Calculated properties

| crystal | symmetry | functional | result |
|---|---|---|---|
| tetragonal InAlSb2 (indium aluminum antimonide) | P-4m2, no. 115 | r2SCAN+D4 | volume of the conventional unit cell 127.5 Å³; number of formula units Z 1 |
| orthorhombic AlNbO4 (aluminum niobium oxide) | Cmc21, no. 36 | SevenNet-l3i5 (machine-learned potential) | volume of the conventional unit cell (24 atoms) 300.3 Å³ |